Task: estimate the r²SCAN+rVV10 result for scandium zirconium sulfide (ScZrS$_2$) (R-3m).
Answer: mean Li half-cell voltage on discharge to 0.05 V 0.24 V, specific capacity for lithium down to 0.05 V 535 mAh/g and ΔV/V (Li half-cell, discharged to 0.05 V) 97 %